We ran r²SCAN on Ga2CaAs2 [P63/mmc, #194] (temp. 600 K) and found that its lattice thermal conductivity (a) is 3.8 W/(m K), its lattice thermal conductivity (b) is 3.8 W/(m K) and its lattice thermal conductivity (c) is 2.9 W/(m K).
When C14 Laves phase Fe2Nb is calculated with PBE, the spin moment of Nb is 0.13 μB and the spin moment of Fe is 1.59 μB.
When CuPd6Mo [P4/mmm, #123] is calculated with r²SCAN, the resistivity times mean free path along worst axis is 29.3 ×10⁻¹⁶ Ω m².
We ran r²SCAN on CuZr2Sb3 [P-4m2, #115] and found that its mean Bader charge (Zr) is 1.47 e, its mean Bader charge (Cu) is -0.27 e and its mean Bader charge (Sb) is -0.89 e.
When In2La4O [I4/mmm, #139] is calculated with r²SCAN, the nearest neighbours (La–O) is 2.46 Å and the nearest neighbours (La–In) is 3.27 Å.
We ran SCAN+rVV10 on CrTlO2Cl2 [Pmm2, #25] (spin polarisation off) and found that its energy relative to the ferromagnetic start is 1695 meV per Cr atom.
When triclinic cupric tungstate (start: r²SCAN) is calculated with spin-polarised G0W0@r2SCAN, the margin from the conduction edge up to the lowest empty d level by G0W0 from r2SCAN is 0.00 eV.
We ran EAM (force field) on Al5Ag [P4/mmm, #123] and found that its shear modulus (Hill average) is 27.56 GPa, its Young's modulus (Hill average) is 74.78 GPa, its elastic constant C11 is 126.8 GPa, its elastic constant C12 is 62.13 GPa, its elastic constant C13 is 72.65 GPa and its elastic constant C33 is 115.2 GPa.
We ran HSE06 + SOC on hole transport in Sr2BaTe3 [P-3m1, #164] and found that its Seebeck coefficient at 300 K (doping 1e+18 per cm³) is 458 μV/K, its Seebeck coefficient at 300 K (doping 1e+19 per cm³) is 265 μV/K and its Seebeck coefficient at 300 K (doping 1e+20 per cm³) is 102 μV/K.
When Pb2Sn2MgS5 [R3m] (at 2 GPa) is calculated with r²SCAN, the change in volume is -3.028 %.
When WTaSr2O6 [Fm-3m, #225] is calculated with r2SCAN+U shifted to the HSE06 gap, the refractive index at long wavelengths is 2.52, the electronic permittivity is 6.35, the refractive index at 589 nm is 4.50, the onset of direct absorption at 1 per μm is 2.02 eV, the calculated onset above band gap is 1.47 eV and the onset of direct absorption at 10 per μm is 2.12 eV.
We ran r²SCAN on Zn9Ni2Ca [I41/amd, #141] and found that its reflectance (450 nm) is 63 %, its reflectance (550 nm) is 61 %, its reflectance (633 nm) is 65 % and its reflectance (650 nm) is 66 %.
We ran r²SCAN on Hf4PtN2 [Cmcm] and found that its electrons per atom (filled shells, Hf 5d) is 2.7, its band centre from the Fermi level (filled shells, Hf 5d) is -3.12 eV, its electrons per atom (filled shells, Pt 5d) is 8.7, its band centre from the Fermi level (filled shells, Pt 5d) is -4.44 eV, its electrons per atom (filled shells, N 2p) is 4.1 and its band centre from the Fermi level (filled shells, N 2p) is -5.32 eV.
When cubic BaSe(100) on rock-salt MgO(100) is calculated with r2SCAN+rVV10 with HSE06 band edges, the valence offset (film less substrate) is 1.60 eV and the conduction offset (film less substrate) is -2.43 eV.
We ran PBEsol on SnU [P4/mmm, #123] and found that its volume is 22.5 Å³/atom.
We ran PBEsol+SOC on PtCaSiGe2 [I4mm, #107] (+2.4% equibiaxial strain in (110)) and found that its density of states within about 0.2 eV of the Fermi level is 0.315 states/eV per atom.
When GdPS [Pnma] (at 300 K) is calculated with r²SCAN, the frequency below which heat is carried in 100 nm grains (50%) is 77 cm-1 and the frequency below which heat is carried in 100 nm grains (90%) is 179 cm-1.
When PdYP [P63/mmc, #194] (+1% equibiaxial strain in (0001)) is calculated with PET-OMat-S (machine-learned potential), the lowest optical phonon at the zone centre (negative if imaginary) is 51.90 cm⁻¹.
We ran r²SCAN on zinc diselenite (ZnSe2O5) [Pbcn, #60] and found that its elastic constant (C11) is 114 GPa, its elastic constant (C12) is 49.2 GPa, its elastic constant (C13) is 52.0 GPa, its elastic constant (C22) is 126 GPa, its elastic constant (C23) is 54.4 GPa and its elastic constant (C33) is 85.1 GPa.
When the Au_i defect in amorphous HfO (atomic ratio Hf:O = 33.3:66.7) (site-averaged) is calculated with HSE06 (remark: this method missed its lab check; a learned potential made the glass), the vertical level above valence band (charge +3 to +2) is 3.27 eV, the vertical level below conduction band (charge +3 to +2) is 2.38 eV, the vertical level above valence band (charge +2 to +3) is 0.27 eV, the vertical level below conduction band (charge +2 to +3) is 5.38 eV, the vertical level above valence band (charge +2 to +1) is 3.09 eV and the vertical level below conduction band (charge +2 to +1) is 2.57 eV.
When ordered Cs0.5Rb1.5ZnPb [Pm, #6] is calculated with r²SCAN, the electrons per atom (filled shells, Cs 5p) is 6.0, the band centre from the valence band top (filled shells, Cs 5p) is -10.16 eV, the electrons per atom (filled shells, Rb 4p) is 6.0, the band centre from the valence band top (filled shells, Rb 4p) is -12.77 eV, the electrons per atom (filled shells, Zn 3d) is 10 and the band centre from the valence band top (filled shells, Zn 3d) is -7.08 eV.
We ran PBEsol on AlMn2Si [I4/mmm, #139] (spin polarisation off) and found that its volume is 11.3 Å³/atom.
When antiperovskite K3AuO(110) with a cubic Cu3Au(110) overlayer is calculated with r2SCAN+rVV10 (remark: this method failed a lab check: work of separation), the work of separation is 1.39 J/m².
We ran r²SCAN on Sr4CaO5 [I4/m] and found that its isochoric specific heat at 298 K is 0.471 J/(g K).